* tetragonal strontium rhodium copper germanide Sr2RhCu3Ge4 [P-4m2]: r2SCAN 4p orbital population per Ge atom (occupied states) 3.3, band center ε_4p − EF of occupied Ge states -3.00 eV
* tetragonal intermetallic Ta2NiAl [P4mm]: r2SCAN 5d orbital population per Ta atom (occupied states) 4.1, band center ε_5d − EF of occupied Ta states -2.15 eV, 3d orbital population per Ni atom (occupied states) 8.9, band center ε_3d − EF of occupied Ni states -2.41 eV, 3p orbital population per Al atom (occupied states) 2.4, band center ε_3p − EF of occupied Al states -3.99 eV
* orthorhombic yttrium iridium boride Y2IrB10 [Pbam]: r2SCAN 4d orbital population per Y atom (occupied states) 1.7, band center ε_4d − EF of occupied Y states -4.32 eV, 5d orbital population per Ir atom (occupied states) 7.7, band center ε_5d − EF of occupied Ir states -4.00 eV, 2p orbital population per B atom (occupied states) 2.5, band center ε_2p − EF of occupied B states -5.44 eV
* monoclinic indium gallium bromide InGaBr3 [P21/c]: r2SCAN+rVV10 4p orbital population per Br atom (occupied states) 5.3, occupied Br 4p band centre relative to the VBM -2.45 eV
* triclinic KPr(SO4)2 [P-1]: r2SCAN 3p orbital population per K atom (occupied states) 6.0, occupied K 3p band centre relative to the VBM -10.38 eV, 5d orbital population per Pr atom (occupied states) 1.1, occupied Pr 5d band centre relative to the VBM -3.75 eV, 3p orbital population per S atom (occupied states) 1.2, occupied S 3p band centre relative to the VBM -5.97 eV
* tetragonal intermetallic Sc2Ni4ZnGa3 [P-4m2]: r2SCAN 4s orbital population per Ga atom (occupied states) 1.3, band center ε_4s − EF of occupied Ga states -7.05 eV, 4p orbital population per Ga atom (occupied states) 2.7, band center ε_4p − EF of occupied Ga states -3.22 eV
* rhombohedral silicon oxide phosphate [R-3]: r2SCAN 3p orbital population per Si atom (occupied states) 1.0, occupied Si 3p band centre relative to the VBM -6.73 eV, 3p orbital population per P atom (occupied states) 1.1, occupied P 3p band centre relative to the VBM -5.91 eV, 2p orbital population per O atom (occupied states) 5.1, occupied O 2p band centre relative to the VBM -3.35 eV
* orthorhombic intermetallic Co3Ni [Pmmn]: r2SCAN 3d orbital population per Co atom (occupied states) 7.8, band center ε_3d − EF of occupied Co states -2.77 eV, 3d orbital population per Ni atom (occupied states) 8.8, band center ε_3d − EF of occupied Ni states -2.31 eV
* monoclinic titanium vanadium sulfide TiV2S6 [C2/m]: r2SCAN+rVV10 3d orbital population per Ti atom (occupied states) 2.7, 3d orbital population per V atom (occupied states) 3.7, band center ε_3d − EF of occupied V states -2.77 eV, 3p orbital population per S atom (occupied states) 4.5, band center ε_3p − EF of occupied S states -3.16 eV
* orthorhombic intermetallic Cr2FeNi [Pmmm]: r2SCAN 3d orbital population per Cr atom (occupied states) 5.1, band center ε_3d − EF of occupied Cr states -2.23 eV, 3d orbital population per Fe atom (occupied states) 6.6, band center ε_3d − EF of occupied Fe states -3.39 eV, 3d orbital population per Ni atom (occupied states) 8.8, band center ε_3d − EF of occupied Ni states -2.37 eV
* orthorhombic strontium rhodium antimonide Sr2Rh3Sb4 [Fmmm]: r2SCAN 4d orbital population per Rh atom (occupied states) 8.5, band center ε_4d − EF of occupied Rh states -2.59 eV, 5s orbital population per Sb atom (occupied states) 1.7, band center ε_5s − EF of occupied Sb states -9.57 eV, 5p orbital population per Sb atom (occupied states) 3.6, band center ε_5p − EF of occupied Sb states -3.21 eV
* monoclinic C4H9NO [P21/c]: r2SCAN+rVV10 2p orbital population per C atom (occupied states) 2.8, occupied C 2p band centre relative to the VBM -3.94 eV, 1s orbital population per H atom (occupied states) 0.7, occupied H 1s band centre relative to the VBM -4.51 eV, 2p orbital population per O atom (occupied states) 4.7, occupied O 2p band centre relative to the VBM -2.37 eV
* trigonal calcium zinc cobalt fluoride CaZnCoF6 [P-31c]: r2SCAN+U 3d orbital population per Zn atom (occupied states) 10, occupied Zn 3d band centre relative to the VBM -4.01 eV, 3d orbital population per Co atom (occupied states) 7.1, occupied Co 3d band centre relative to the VBM -2.03 eV, 2p orbital population per F atom (occupied states) 5.8, occupied F 2p band centre relative to the VBM -3.81 eV
* triclinic C16H18Cl2N4 [P-1]: r2SCAN+rVV10 2p orbital population per C atom (occupied states) 2.8, occupied C 2p band centre relative to the VBM -5.37 eV, 1s orbital population per H atom (occupied states) 0.7, occupied H 1s band centre relative to the VBM -5.65 eV, 2p orbital population per N atom (occupied states) 3.5, occupied N 2p band centre relative to the VBM -3.88 eV
* BaRh2In2 [Fddd]: r2SCAN 5p orbital population per In atom (occupied states) 2.1, band center ε_5p − EF of occupied In states -2.47 eV
* tetragonal intermetallic HgIn8 [I4/mmm]: r2SCAN 5d orbital population per Hg atom (occupied states) 9.9, band center ε_5d − EF of occupied Hg states -7.45 eV, 5s orbital population per In atom (occupied states) 1.3, band center ε_5s − EF of occupied In states -4.50 eV, 5p orbital population per In atom (occupied states) 1.8, band center ε_5p − EF of occupied In states -3.61 eV